First-principles data

rubidium gadolinium copper selenide RbGd2CuSe4 (Cmcm) by r²SCAN+rVV10 => heat capacity per unit mass at constant volume and 298 K 0.248 kJ/(kg K)
RbSmC2O6 (C2/c) by r2SCAN => heat capacity per unit mass at constant volume and 298 K 0.458 kJ/(kg K)
C4H6O7Sr (P2_1) by r²SCAN+rVV10 => heat capacity per unit mass at constant volume and 298 K 0.833 kJ/(kg K)
calcium zinc nitride Ca2ZnN2 (I4/mmm) by r2SCAN => heat capacity per unit mass at constant volume and 298 K 0.596 kJ/(kg K)
lithium lanthanum oxide LiLaO2 (P2_1/c) by r2SCAN => heat capacity per unit mass at constant volume and 298 K 0.461 kJ/(kg K)
yttrium iron oxide Y3FeO6 (Cmc2_1) by r²SCAN+U => heat capacity per unit mass at constant volume and 298 K 0.472 kJ/(kg K)
barium magnesium fluoride Ba6Mg7F26 (Immm) by r2SCAN => heat capacity per unit mass at constant volume and 298 K 0.561 kJ/(kg K)
potassium zinc phosphide K4ZnP2 (R-3m) by r²SCAN+rVV10 => heat capacity per unit mass at constant volume and 298 K 0.587 kJ/(kg K)